DFT results

alpha-lithium oxide, -0.5% uniaxial strain along [001] | PET-MAD-S 1.6 (machine-learned potential) | energy relative to the unstrained cell 0.129 meV/atom | uniaxial stress, positive in tension -1.105 GPa
K2Pu2Br7 (space group Cmmm) | r2SCAN+rVV10 | volume 35.3 Å³ per atom